Computed values

Compound	Space group	Theory	Magnetic moment [μB per formula unit]
Ca2VSbO6	Cmc21	r²SCAN	0.00